Simulation summary

## CoRu (space group P-3m1)
SevenNet-l3i5 (machine-learned potential) results
volume of the unit cell: 51.27 Å³
number of formula units Z: 2

## ordered Ge$_{0.125}$Si$_{0.875}$ (space group P-4m2)
PBEsol results
cell volume (8 atoms): 162.8 Å³

## CHf$_{3}$N$_{3}$Zr (space group P4/mmm)
LDA results
unit-cell volume (Z = 1): 91.82 Å³

## Cd$_{5}$S$_{3}$SeTe (space group Imm2)
HSE06 results
volume of the unit cell: 559.5 Å³
number of formula units Z: 2

## NbAg (space group Pm-3m)
WC results
unit cell volume: 34.88 Å³
number of atoms in the cell: 2

## RbSeTl (space group F-43m)
BEEF-vdW results
volume of the conventional unit cell: 508.3 Å³
number of atoms in the cell: 12
volume per atom: 42.36 Å³

## CaCdPt$_{2}$ (space group Fm-3m)
optB88-vdW results
volume of the unit cell: 308.5 Å³
number of formula units Z: 4

## BaGa2Sb2 (space group R-3m)
r2SCAN+rVV10 results
unit cell volume (hexagonal axes): 460.9 Å³
number of formula units Z: 3

## LaNaO$_{6}$Sn$_{2}$ (space group Pmm2)
LDA results
unit cell volume (Z = 1): 129.3 Å³

## Mn$_{7}$Na$_{6}$O$_{14}$ (space group R-3)
PBE+U results
volume of the conventional unit cell (hexagonal axes): 929.1 Å³
number of atoms in the cell: 81
volume per atom: 11.47 Å³

## Mg2CdHgZn4Te8 (space group Amm2)
r2SCAN results
volume of the conventional unit cell: 1006 Å³
number of formula units Z: 2
volume per atom: 31.44 Å³

## Ta$_{5}$W (space group P-3m1)
MS-PBEl results
cell volume: 104.0 Å³
number of formula units Z: 1
volume per atom: 17.34 Å³

## Sc5AgSe8 (space group F-43m)
N12 results
unit cell volume: 1369 Å³
number of formula units Z: 4

## As$_{2}$B$_{4}$GaN$_{3}$ (space group Cm)
GFN1-xTB (tight binding) results
remark: doubtful: it relaxed to a cell whose proportions differ from the given one's by over 8%
unit-cell volume: 257.5 Å³
number of atoms in the cell: 20
volume per atom: 12.87 Å³

## pyrochlore cadmium pyroantimonate
r2SCAN results
volume of the unit cell (Z = 8): 1092 Å³
volume per atom: 12.41 Å³

## CdI2-type titanium(II) chloride (space group P-3m1)
r2SCAN+U+rVV10 results
volume of the unit cell: 68.85 Å³
number of atoms in the cell: 3
volume per atom: 22.95 Å³